Q: What does TPSS give for Al3AsB4N6 in R3m, no. 160?
A: The volume of the unit cell (hexagonal axes) is 379.9 Å³, the number of formula units Z is 3 and the volume per atom is 9.046 Å³.

Q: What does r2SCAN meta-GGA give for GeTi in Cmcm, no. 63?
A: The volume of the unit cell is 127.9 Å³ and the number of formula units Z is 4.

Q: What does r2SCAN meta-GGA give for AlLaPt in P2_1/c, no. 14?
A: The volume of the unit cell is 273.1 Å³ and the number of formula units Z is 4.

Q: What does MACE-MPA-0 (machine-learned potential) give for heazlewoodite (Ni3S2)?
A: The volume of the unit cell (hexagonal axes, 15 atoms) is 201.3 Å³ and the volume per atom is 13.42 Å³.

Q: What does SevenNet-0 (machine-learned potential) give for ClCsF6 in R-3m, no. 166?
A: The volume of the unit cell (hexagonal axes) is 477.2 Å³ and the number of atoms in the cell is 24.

Q: What does HSE06 hybrid DFT give for CdN4SrTi2 in P4mm, no. 99?
A: The volume of the unit cell (Z = 1) is 109.2 Å³ and the volume per atom is 13.66 Å³.

Task: estimate the optB88-vdW result for HfSTe in P3m1.
Answer: volume of the unit cell (Z = 1) 79.69 Å³

Task: estimate the r2SCAN meta-GGA result for PdPtSi in P4/nmm, no. 129.
Answer: volume of the unit cell 87.30 Å³ and number of atoms in the cell 6

Q: What does PBE0 give for Fe2O4Si olivine?
A: The volume of the unit cell is 307.4 Å³ and the number of formula units Z is 4.

Task: estimate the PET-MAD-S 1.6 (machine-learned potential) result for N3NbZr2 in P-3m1, no. 164.
Answer: volume of the unit cell (6 atoms) 70.30 Å³

Q: What does DFT (PBEsol) give for TiNbSi4 in F222?
A: The volume of the unit cell is 338.3 Å³ and the number of formula units Z is 4.

Task: estimate the r²SCAN+rVV10 result for CsAuTeS2 in C2/c.
Answer: volume of the unit cell 625.0 Å³, number of atoms in the cell 20 and volume per atom 31.25 Å³